URh2Ge2 (space group I4/mmm)
functional: r2SCAN
states at Fermi level with spin-orbit coupling: 0.78 per eV per atom

Ba2MgIn4Sn3 (space group P-4m2)
functional: r2SCAN
interband ε2 (3 eV): 15
interband ε2 (5 eV): 4.4